[r2SCAN] fluoro-tremolite Ca₂Mg₅Si₈O₂₂F₂, (110) slab: E_surf = 0.88 J m-2
[r2SCAN] ScHf₂Zr₃ (P-62m, no. 189): bulk modulus = 92 GPa
[rev-vdW-DF2] IrPtGe (F-43m, no. 216): density of states within about 0.4 eV of the Fermi energy = 0.344 states/eV per atom
[PBEsol+DMFT] NiPd₃ (Cmmm, no. 65): maximum PM-phase persistent d-shell moment = 0.853 Bohr magnetons, largest instantaneous d-shell magnetic moment = 1.048 Bohr magnetons
[r2SCAN] Na₂LaBiSe₂S₂ (P2/m, no. 10): orientationally averaged electronic relative permittivity ε_r,∞ = 6.341, n_∞ (orientational average) = 2.518
[r2SCAN] AuZn₂ (P-62m, no. 189): enthalpy of formation = -0.17 eV/atom
[TM] CdZnTe2 (R3m): volume = 31.0 Å³/atom
[r2SCAN] PtTiO₄ (I4₁md, no. 109): net magnetization = 0.00 μB/atom
[r2SCAN] Sn3Ge (P-4m2): thermal pressure coefficient along the a axis at 300 K = 0.95 MPa/K, thermal pressure coefficient along the b axis at 300 K = 0.95 MPa/K, compressive thermal stress along c per unit temperature rise in a fixed cell at 300 K = 0.94 MPa/K
[PBEsol] K₂TaSBr₅ (I4mm, no. 107): frequency of the lowest Γ-point optical mode (negative values denote imaginary frequencies) = -30.54 1/cm, orientationally averaged electronic relative permittivity ε_r,∞ = 4.130, n_∞ (orientational average) = 2.032
[r²SCAN+rVV10] PbMgS2 (C2/m): direction-averaged hole mass m_h (harmonic mean) = 0.341 m0, highest Γ-point phonon frequency of the simulation cell = 272.8 1/cm
[optB88-vdW] MgYAlGe₂ (P3m1, no. 156), Li substituting for Mg (LiMg), x_Li = 11.1%: density of states within about 0.4 eV of the Fermi energy = 0.164 states/eV per atom
[r2SCAN] Ca₂RhPd₃Ge₄ (P-4m2, no. 115): L* (CIELAB colour) = 83, a* (CIELAB colour) = -2, CIELAB b* = 12, C* = 13
[r2SCAN] RbZr₂O₂N (P6₃/mmc, no. 194): shear modulus of elasticity = 71 GPa, modulus of elasticity in tension = 182 GPa
[r2SCAN] Y₂Co₂SiC (Immm, no. 71): enthalpy of formation = -0.54 eV/atom
[r2SCAN] La2Zn4Ga3Sn (P-4m2): bulk modulus = 76 GPa
[r2SCAN] Fe₂Pt (I4/mmm, no. 139): shear modulus of elasticity = 33 GPa, modulus of elasticity in tension = 95 GPa
[PET-OMat-S (machine-learned potential)] Nb₅Mn (Cmmm, no. 65): volume = 17.1 Å³/atom
[PBEsol] Ta₆Nb (R-3, no. 148), (11-20) slab, 12.3 Å thick film: density of states within about 0.2 eV of the Fermi energy = 1.387 states/eV per atom
[r2SCAN] Zr6FeNi (Amm2): mean atomic spin moment of iron including its induced spin density = 1.14 Bohr magnetons
[r2SCAN] NaNd₂RuO₆ (P2₁/c, no. 14), calculated at 600 K: 50% thermal conductivity accumulation frequency = 48 1/cm, 90% thermal conductivity accumulation frequency = 188 1/cm
[r2SCAN] La₆Rh₂O (P2₁/c, no. 14): average net Bader charge per La atom = 0.92 e, average net Bader charge per Rh atom = -2.03 e, average net Bader charge per O atom = -1.44 e
[HSE06] YHfIr₂ (P4/mmm, no. 123): volume = 18.6 Å³/atom
[r2SCAN] Ba2InO3Br (P4/nmm): net magnetization = 0.00 μB/atom
[HSE06+D3(BJ)] HfSeTe (P3m1, no. 156), under biaxial strain of +2% in the (0001) plane: computed band-gap energy = 0.36 eV
[r²SCAN+rVV10 with HSE06 band edges] ordered WSe₀.₅S₁.₅ (Pm, no. 6), Nb substituting for W (NbW), Wyckoff position 1a (0, 0, 0): E(0/−) - E_VBM = 0.10 eV, E_CBM - E(0/−) = 1.44 eV
[r2SCAN] zeolite Li-A(BW) (LiAlSiO₄·H₂O): nearest-neighbour bond length d(H–O) = 0.97 angstrom, nearest-neighbour bond length d(Si–O) = 1.62 angstrom, nearest-neighbour bond length d(Al–O) = 1.74 angstrom, nearest-neighbour bond length d(Li–O) = 1.92 angstrom
[r²SCAN+rVV10] PdO₂ (Cmce, no. 64): enthalpy of formation = -0.47 eV/atom
[r2SCAN] Y4PdSn3 (Pmm2): ε_2 at 3 eV excluding the intraband (Drude) term = 11, ε_2 at 5 eV excluding the intraband (Drude) term = 8.9
[r2SCAN] Nb₂Au (I4/mcm, no. 140): 589 nm reflectivity = 58.37 %, optical constant n at 589 nm = 3.231, imaginary part of the refractive index at 589 nm = 3.625, optical constant n at 193 nm = 1.433, imaginary part of the refractive index at 193 nm = 1.661
[r2SCAN] PdPtAuCu₂ (Cm, no. 8), at p = 5 GPa: frequency of the lowest Γ-point optical mode (negative values denote imaginary frequencies) = 100.3 1/cm
[r²SCAN+rVV10] CaCeAg₂Cl₈ (P2/m, no. 10): conduction-band density-of-states effective mass = 33 m0, effective density of states in the conduction band at 300 K = 4.8e+21 cm^-3, energy separation between the two lowest conduction bands = 0.08 eV, hole effective mass m_p* = 3.1 m0, hole DOS effective mass = 6.9 m0, effective density of states in the valence band at 300 K = 4.5e+20 cm^-3